Calculated properties

We ran r2SCAN on Zr3CuZn3 (space group Imm2, orthorhombic) and found that its plasma frequency is 3.23 eV, its RMS Fermi velocity is 3.43 ×10⁵ m/s, its ρ·λ is 17.1 ×10⁻¹⁶ Ω m², its lowest Drude plasma frequency is 1.96 eV, its plasma frequency along the direction where it is highest is 4.23 eV and its ρ × λ (best axis) is 10.3 ×10⁻¹⁶ Ω m². When LaAgGaAl2 (space group Imm2, orthorhombic) is calculated with r2SCAN, the C44 is 63.8 GPa, the C55 is 60.6 GPa and the C66 is 48.2 GPa. When Ba2Pt4AgSn3 (space group P-4m2) is calculated with r2SCAN, the Im ε_inter at ħω = 0.5 eV is 65, the Im ε_inter at ħω = 0.75 eV is 38, the Im ε_inter at ħω = 1 eV is 27, the Im ε_inter at ħω = 1.25 eV is 18, the Im ε_inter at ħω = 1.5 eV is 15 and the Im ε_inter at ħω = 2 eV is 14. We ran r2SCAN+rVV10 on Tl2MgSnTe4 (space group I-42m, tetragonal) (temperature: 300) and found that its κL along the highest-κ direction at 300 K (r2SCAN, BTE) is 0.55 W m⁻¹ K⁻¹, its isotopically pure average lattice thermal conductivity at 300 K (r2SCAN, BTE) is 0.37 W m⁻¹ K⁻¹, its fractional four-phonon contribution to the inverse lifetime of heat-carrying phonons at 300 K from Boltzmann transport theory at the r2SCAN level is 28.9 %, its MFP below which phonons contribute 50% of κ_lat at 300 K (r²SCAN, BTE) is 3.6 nm, its lattice thermal conductivity along the a axis at 300 K from the Boltzmann transport equation with r2SCAN is 0.27 W m⁻¹ K⁻¹ and its κ_lat,b (300 K, BTE, r2SCAN) is 0.27 W m⁻¹ K⁻¹. We ran r2SCAN+rVV10 on ordered In0.75Ga0.25P (space group I-42m, tetragonal) and found that its total magnetic moment per atom is 0.0 μB per atom. We ran r2SCAN+U+rVV10 on KBiMnBr6 (space group P-31c) and found that its size of the spin moment per manganese atom with spin-orbit interaction included is 4.57 μB. We ran LDA on spinel zinc gallate (space group Fd-3m, cubic) and found that its K0 is 205 GPa. As measured, it has a bulk modulus of 233 GPa (spinel). When NdNiGa (space group Pnma, orthorhombic) is calculated with r2SCAN, the Nd 5d PDOS at EF (states/eV/Nd atom) is 0.66, the Ni 3d PDOS at EF (states/eV/Ni atom) is 0.57, the Ga 4s PDOS at EF (states/eV/Ga atom) is 0.024 and the Ga 4p PDOS at EF (states/eV/Ga atom) is 0.50. When YCoGa3 (space group Pnma, orthorhombic) is calculated with r2SCAN, the Y 4d PDOS at EF (states/eV/Y atom) is 0.53, the Co 3d PDOS at EF (states/eV/Co atom) is 0.80, the Ga 4s PDOS at EF (states/eV/Ga atom) is 0.024 and the Ga 4p PDOS at EF (states/eV/Ga atom) is 0.22. When a Ru-on-Mg antisite (Ru_{Mg}) in LiMg2RuH7 (space group P6_3/mmc, hexagonal) is calculated with r2SCAN with HSE06 band edges (remark: further charges may be stable), the trap level Et − Ev (+4/+3) is 0.68 eV, the trap depth Ec − Et (+4/+3) is 3.87 eV, the trap level Et − Ev (+3/+2) is 1.31 eV, the trap depth Ec − Et (+3/+2) is 3.24 eV, the trap level Et − Ev (+2/+1) is 1.82 eV and the trap depth Ec − Et (+2/+1) is 2.73 eV. We ran r2SCAN on Hf2GaO (space group P6_3/mmc, hexagonal) and found that its cell volume per atom is 15 Å3/atom. When mobile electrons in zinc-blende aluminum nitride is calculated with r2SCAN+SOC, the (S²σ/τ)_max at T = 300 K is 7.9 ×10¹⁰ W/(m K² s), the (S²σ/τ)_max at T = 600 K is 22 ×10¹⁰ W/(m K² s) and the (S²σ/τ)_max at T = 900 K is 40 ×10¹⁰ W/(m K² s).